{"compound": "ScCoH6", "space_group": "C2/m", "method": "r2SCAN", "net magnetization [μB per atom]": 0.00}
{"compound": "ThSiF8", "space_group": "Amm2", "method": "r2SCAN+rVV10", "net magnetization [μB per atom]": 0.00}
{"compound": "Sr3Mn2As3H", "space_group": "P-62m", "method": "r2SCAN", "net magnetization [μB per atom]": 0.00}
{"compound": "CaPtP", "space_group": "Pmc2_1", "method": "r2SCAN", "net magnetization [μB per atom]": 0.00}
{"compound": "LiHgAs2O6", "space_group": "R-3", "method": "r2SCAN+rVV10", "net magnetization [μB per atom]": 0.00}
{"compound": "Li6Pt2Sn", "space_group": "P6/mmm", "method": "r2SCAN", "net magnetization [μB per atom]": 0.00}
{"compound": "Sr2CrWO6", "space_group": "Fm-3m", "method": "r2SCAN", "net magnetization [μB per atom]": 0.20}
{"compound": "MgNi2Be2", "space_group": "I4/mmm", "method": "r2SCAN", "net magnetization [μB per atom]": 0.00}
{"compound": "ScAl2SbTe6", "space_group": "Pm", "method": "r2SCAN+D3", "net magnetization [μB per atom]": 0.00}
{"compound": "Cu2CdGeTe4", "space_group": "I-42m", "method": "r2SCAN+rVV10", "net magnetization [μB per atom]": 0.00}
{"compound": "Lu9V10Ge10", "space_group": "Immm", "method": "PBE", "net magnetization [μB per atom]": 0.00}
{"compound": "Li2AgF3", "space_group": "P-3m1", "method": "r2SCAN", "net magnetization [μB per atom]": 0.00}
{"compound": "RbNaHfF6", "space_group": "F-43m", "method": "r2SCAN", "net magnetization [μB per atom]": 0.00}
{"compound": "Li4MgF6", "space_group": "C2", "method": "HSE06", "net magnetization [μB per atom]": 0.00}
{"compound": "zircon-type LuPO4", "method": "HSE06", "net magnetization [μB per atom]": 0.00}
{"compound": "TaSb2", "space_group": "C2/m", "method": "r2SCAN", "net magnetization [μB per atom]": 0.00}